Calculated properties

We ran r2SCAN on Mo4ZnC2P (space group P-6m2) and found that its unit cell volume is 103.7 Å³ and its number of atoms in the cell is 8.

We ran PBE on CrMnSe2 (space group P4/mmm) and found that its unit cell volume (Z = 1) is 77.13 Å³.

When SrCuFe2O5 (space group Cmcm) is calculated with r²SCAN+U, the unit cell volume is 401.8 Å³ and the number of atoms in the cell is 36.

When Ni4SiGe3 (space group Pm) is calculated with vdW-DF-cx, the unit cell volume is 105.2 Å³ and the number of formula units Z is 1.

When Zr2InS3 (space group P-3m1) is calculated with LDA, the unit cell volume (6 atoms) is 120.1 Å³.

We ran SevenNet-l3i5 (machine-learned potential) on LiWO3 (space group Pm-3m) and found that its unit cell volume (5 atoms) is 62.03 Å³.

We ran PBEsol on LiRhSi2 (space group P2_1/m) and found that its unit cell volume (8 atoms) is 112.0 Å³.

When AgAuIn2N2I2 (space group C2) is calculated with PBE, the unit cell volume (16 atoms) is 402.6 Å³.

We ran SevenNet-l3i5 (machine-learned potential) on Ca6As2I3Br3 (space group P-4m2) and found that its unit cell volume is 458.0 Å³, its number of formula units Z is 1 and its volume per atom is 32.72 Å³.

When HfSiF8 (space group Cccm) is calculated with r²SCAN+rVV10, the unit cell volume is 506.8 Å³, the number of atoms in the cell is 40 and the volume per atom is 12.67 Å³.

We ran HISS on SbAsO4 (space group I4_1md) and found that its unit cell volume is 293.8 Å³, its number of formula units Z is 4 and its volume per atom is 12.24 Å³.

We ran r²SCAN+U+rVV10 on Mn2PtO6 (space group P-31m) and found that its unit cell volume is 97.83 Å³ and its number of formula units Z is 1.